Calculated properties

Compound & Symmetry & Theory & Magnetic moment [μB/formula unit] \\
\hline
Na3BeF5 & I4/mcm & r2SCAN & 0.00 \\